Simulation summary

Sn2TiS3Se3 in P3m1 by r2SCAN+D3(BJ)-ATM -> unit cell volume 212.6 Å³, number of formula units Z 1
B13N11 in C2/m by r²SCAN -> unit cell volume 916.8 Å³, number of atoms in the cell 96
TiPt in Cmcm by r²SCAN -> cell volume 128.6 Å³, number of atoms in the cell 8
Co2Al5 in C2/m by LDA -> unit cell volume (Z = 2) 184.7 Å³